DFT results

the calcium gallium germanide CaGa$_2$Ge (Pnma) was studied in r2SCAN, where its N(E$_F$) equals 0.22 per eV per atom.
Within r2SCAN, intermetallic Y$_{12}$Ni$_6$Au (Im$\bar{3}$) is found to have a N(E$_F$) of 1.04 per eV per atom.